triclinic (SOCl2)2(Cl2) [#2]; r²SCAN+D4, harmonic; ratio of the lowest phonon gap's upper edge to its lower (1 if there is no gap) by r2SCAN 1.4; zero-point energy by r2SCAN 46.7 meV per atom; vibrational entropy at 298 K by r2SCAN 383 J/(mol K); harmonic heat capacity at 298 K by r2SCAN 212 J/(mol K)
tetragonal NbSiSb [#129], element: Sb; r²SCAN, harmonic; ratio of the lowest phonon gap's upper edge to its lower (1 if there is no gap) by r2SCAN 1; zero-point energy by r2SCAN 41.1 meV per atom; vibrational entropy at 298 K by r2SCAN 80.1 J/(mol K); harmonic heat capacity at 298 K by r2SCAN 67.5 J/(mol K); mean frequency of Sb's vibrations by r2SCAN 147 cm⁻¹; root-mean-square displacement of Sb along one axis at 298 K by r2SCAN 0.062 Å
Cu4TiTe4 [P-43m]; r²SCAN, harmonic; ratio of the lowest phonon gap's upper edge to its lower (1 if there is no gap) by r2SCAN 1.16; zero-point energy by r2SCAN 25.4 meV per atom; vibrational entropy at 298 K by r2SCAN 352.8 J/(mol K)
tetragonal BaCu2S2 [#139], element: Cu; r²SCAN+rVV10, harmonic; ratio of the lowest phonon gap's upper edge to its lower (1 if there is no gap) by r2SCAN 1.17; zero-point energy by r2SCAN 27.4 meV per atom; vibrational entropy at 298 K by r2SCAN 190.5 J/(mol K); harmonic heat capacity at 298 K by r2SCAN 118.5 J/(mol K); mean frequency of Cu's vibrations by r2SCAN 99 cm⁻¹; root-mean-square displacement of Cu along one axis at 298 K by r2SCAN 0.129 Å
orthorhombic MgZrGe [#62], element: Ge; r²SCAN, harmonic; ratio of the lowest phonon gap's upper edge to its lower (1 if there is no gap) by r2SCAN 1.15; zero-point energy by r2SCAN 35.9 meV per atom; vibrational entropy at 298 K by r2SCAN 88.8 J/(mol K); mean frequency of Ge's vibrations by r2SCAN 165 cm⁻¹; mean force constant of Ge by r2SCAN 131 N/m; root-mean-square displacement of Ge along one axis at 0 K by r2SCAN 0.04 Å
cubic LiPtAl2 [#225]; r²SCAN, harmonic; ratio of the lowest phonon gap's upper edge to its lower (1 if there is no gap) by r2SCAN 1.47; zero-point energy by r2SCAN 48.4 meV per atom; vibrational entropy at 298 K by r2SCAN 99.6 J/(mol K)
SrPa2O6 [Immm]; r²SCAN, harmonic; ratio of the lowest phonon gap's upper edge to its lower (1 if there is no gap) by r2SCAN 1; zero-point energy by r2SCAN 58.4 meV per atom; vibrational entropy at 298 K by r2SCAN 193.5 J/(mol K)
hexagonal LiBaBi [#194]; r²SCAN, harmonic; ratio of the lowest phonon gap's upper edge to its lower (1 if there is no gap) by r2SCAN 1.84; zero-point energy by r2SCAN 25.5 meV per atom; vibrational entropy at 298 K by r2SCAN 129.6 J/(mol K)